Simulation summary

[r²SCAN] monoclinic Ag3Ca2AsO6 (C2/m, No. 12) (remark: without LO-TO splitting): ω_max(Γ) = 679 1/cm
[vdW-DF-C09] La2OsCuSi4 (Amm2): N(E) within ~0.2 eV of EF = 0.458 states/eV per atom
[r2SCAN+rVV10 and r2SCAN] tetragonal Cd4TeSe2S (I-42m, No. 121) (remark: signs depend on the cell's orientation): piezoelectric matrix element d14 (strain-charge form) = 9.7 pC/N, piezoelectric matrix element d36 (strain-charge form) = 8.9 pC/N
[r2SCAN+rVV10] tetragonal Bi15Po2O16Cl15 (P4mm, No. 99): modulus of elasticity in shear = 31 GPa, E = 77 GPa
[r2SCAN+rVV10] C8H10FNO4 (C2): energy above the hull (EAH) = 206 meV atom⁻¹, energy of cohesion = 4.78 eV per atom, mass density = 1.66 g/cc
[r²SCAN] cubic Ir7Mg4As6 (Im-3m, No. 229), (1 1 0)-oriented surface, outermost layer Mg2IrAs2, subsurface 2 Ir and, on the other side, outermost layer 2 Ir, subsurface 2 As: average surface formation energy = 1.33 J/m^2, mean tensile surface stress τ (in-plane average) = 0.5 N/m
[r²SCAN] orthorhombic GaAlNBi (Pmn21, No. 31): N(E) within ~0.2 eV of EF = 0.281 states/eV per atom
[r2SCAN+U] rhombohedral In2ScFeO6 (R3, No. 146), at 600 K: lattice contribution to the thermal conductivity parallel to a = 5.3 W m-1 K-1, b-axis lattice thermal conductivity = 5.3 W m-1 K-1, phonon thermal conductivity parallel to c = 5.2 W m-1 K-1
[r²SCAN] cubic HgV (Pm-3m, No. 221) (remark: not the ground state; doubtful): energy per atom referenced to the P21/m structure = 71.38 meV atom⁻¹
[HSE06 + spin-orbit coupling] hexagonal Sn3Rh9Y3Si2 (P-62m, No. 189), electron transport: 900 K Seebeck coefficient when doped to 1e+18 carriers per cubic centimeter = -12 μV K⁻¹, 900 K Seebeck coefficient when doped to 1e+19 carriers per cubic centimeter = -12 μV K⁻¹, 900 K Seebeck coefficient when doped to 1e+20 carriers per cubic centimeter = -13 μV K⁻¹, 900 K Seebeck coefficient when doped to 1e+21 carriers per cubic centimeter = -23 μV K⁻¹
[r²SCAN] monoclinic Rh3CoZr4 (Pm, No. 6): Fermi-level density of states = 0.49 per eV per atom
[r2SCAN+rVV10 with HSE06 band edges] rhombohedral ScSbSe3 (R3m, No. 160), Sc-site Zr (Zr_Sc), in the growth that favours it most (remark: further charges may be stable): midgap formation energy = 0.38 eV
[r²SCAN] triclinic Y13Gd3O24 (P1, No. 1): n(O 2p) per atom summed over filled states = 4.9, centre of gravity of the occupied O 2p states with respect to the top of the valence band = -1.45 eV
[HSE06 + spin-orbit coupling] rhombohedral boron subphosphide (R-3m, No. 166), free holes: 900 K Seebeck coefficient when doped to 1e+18 carriers per cubic centimeter = 693 μV K⁻¹, 900 K Seebeck coefficient when doped to 1e+19 carriers per cubic centimeter = 497 μV K⁻¹, 900 K Seebeck coefficient when doped to 1e+20 carriers per cubic centimeter = 315 μV K⁻¹, 900 K Seebeck coefficient when doped to 1e+21 carriers per cubic centimeter = 172 μV K⁻¹
[r²SCAN] trigonal PbTlLiF6 (P312, No. 149): electron effective mass in the ab plane = 1.1 m_e, electron effective mass along c = 0.86 m_e
[r2SCAN+rVV10] amorphous Si0.87Al0.13Ox (remark: a learned potential made the glass; the cells have voids): ρ = 2.29 g/cc
[r²SCAN] trigonal Ru2CaRbO8 (P-3m1, No. 164): magnetization = 0.15 T, spin polarization P at the Fermi energy = 100 %
[r²SCAN] Li4Al3Si3O12Cl (P-43n): magnitude of the Al quadrupole coupling constant = 0.965 MHz, highest Al NQR frequency = 0.290 MHz, silicon electric field gradient (Vzz) = 0.36 ×10²¹ V/m², asymmetry parameter of the electric field gradient at Si = 0.00, oxygen electric field gradient (Vzz) = 5.32 ×10²¹ V/m², asymmetry parameter of the electric field gradient at O = 0.71
[GGA-PBEsol] MgCd2Hg2Se5 (R3m): formation energy = -0.5 eV per atom
[r2SCAN+D4] C2H6S2 (P21/c): calculated Eg (direct) = 3.86 eV
[r2SCAN+rVV10] orthorhombic Rb2As2P (Fmmm, No. 69): energy above the hull (EAH) = 19 meV atom⁻¹, energy of cohesion = 2.79 eV per atom, mass density = 3.49 g/cc
[r²SCAN] monoclinic Rh3Hf2 (C2/m, No. 12): reflectivity (450 nm) = 46 %, reflectivity (550 nm) = 50 %, reflectivity (633 nm) = 53 %, reflectivity (650 nm) = 53 %
[r²SCAN] Ag1−xPtx (x = 0.254) (Fm-3m, No. 225), randomly substituted solid solution: formation energy = 0.0 eV per atom
[r²SCAN] Ca3Pd2 (R-3), at 600 K (remark: metallic, and in good metals electrons carry most of the heat; by r2SCAN, their part is 36 W/(m K) at 300 K; the lattice part leaves out scattering by electrons, so may be too high): lattice contribution to the thermal conductivity parallel to a = 0.69 W m-1 K-1, b-axis lattice thermal conductivity = 0.69 W m-1 K-1, phonon thermal conductivity parallel to c = 0.73 W m-1 K-1
[r²SCAN] monoclinic Cu3KS2 (C2/m, No. 12): bulk modulus = 50 GPa
[GGA-PBEsol] cubic RuRh3 (Pm-3m, No. 221), on the lattice of Rh3Co: min. optical phonon freq. at Γ (imag. as negative) = 199.6 1/cm
[r2SCAN+rVV10] chalcopyrite cadmium tin diarsenide (I-42d, No. 122) (remark: may be too low, without LO-TO splitting): high-frequency edge of the phonon DOS = 233 1/cm
[r2SCAN+U] monoclinic NpPbTl2Cl8 (P2/m, No. 10): absolute difference between majority- and minority-spin VBM energies = 0.18 eV, absolute difference between majority- and minority-spin CBM energies = 0.69 eV
[r²SCAN] Sr2Pt4Zn3Ge (P-4m2): strontium electric field gradient (Vzz) = -0.58 ×10²¹ V/m², asymmetry parameter of the electric field gradient at Sr = 0.07, magnitude of the Sr quadrupole coupling constant = 4.30 MHz, highest Sr NQR frequency = 0.716 MHz, germanium electric field gradient (Vzz) = -1.52 ×10²¹ V/m², asymmetry parameter of the electric field gradient at Ge = 0.00
[r²SCAN] rhombohedral ULi6S6 (R-3m, No. 166): r2SCAN Eg w/o SOC = 0.93 eV
[HSE] trigonal CrNiTlCl6 (P312, No. 149): calculated energy band gap = 3.4 eV
[HSE] Y2Au2Bi (P4/mbm), (100) surface, 7.9 Å film: N(E) within ~0.2 eV of EF = 0.632 states/eV per atom